Computed values

crystal & space group & functional & remark & result \\
\hline
Ti$_2$Si$_2$O$_7$ & C2/m & hybrid DFT (HSE06) & - & net magnetic moment 0.00 μB/formula unit \\
CrSi2-type vanadium digermanide & - & DFT (r2SCAN) & - & magnetic moment 0.41 μB/formula unit \\
LiSr$_2$AgSe$_2$F$_2$ & P$\bar{4}$m2 & hybrid DFT (HSE06) & - & magnetic moment per formula unit 0.00 μB \\
CdI2-type cobalt diiodide & - & PBE0 & in its own antiferromagnetic order & net magnetic moment 0.00 μB per formula unit \\
Na$_2$MnCl$_4$ & Fd$\bar{3}$m & DFT-PBE & - & total spin moment 0.00 μB/formula unit \\
Sm8Ag31In9 & R3m & DFT (r2SCAN) & 4f moments left out & total magnetization per formula unit 0.00 Bohr magnetons \\
Zn$_7$CuO$_8$ & P4/mmm & DFT (LDA) & - & total spin moment 0.00 μB per formula unit \\
LuC & Fm-3m & DFT (r2SCAN) & - & magnetic moment per formula unit 0.00 μB \\
MoReS₉TeW₃ & Cm, monoclinic & HSEsol & another spin order may be lower & magnetic moment 1.00 μB/formula unit \\
SrCo3Ni2As3 & Cmcm & DFT-PBE & - & magnetic moment per formula unit 0.00 μB \\
Re$_2$FeGe & I$\bar{4}$m2 & DFT (r2SCAN) & - & total magnetization per formula unit 2.71 Bohr magnetons \\
Mn$_2$AlOsO$_6$ & P2$_1$/c & r2SCAN+U & - & total magnetic moment 7.0 μB per formula unit \\
YMn₄Al₈ & I4/mmm & DFT-PBE & - & net magnetic moment 0.00 μB per formula unit \\
VMnAl$_2$ & P4/mmm & OFR2 & another spin order may be lower & net magnetic moment 2.29 μB per formula unit \\
AgSc$_2$SbTe$_2$ & P3m1 & DFT-PBE & - & total magnetic moment 0.00 μB/formula unit \\
Ba2As & R-3m & DFT (LDA) & - & magnetic moment 0.00 μB/formula unit \\